Computed values

Mo₅Nb₂ (C2/m) was studied in HSE06, where its unit-cell volume (Z = 2) equals 224.2 Å³.